Simulation summary

r2SCAN+rVV10 predicts that double perovskite Bi2MnNiO6 in P21/c, monoclinic has a volume of 11.4 Å³/atom.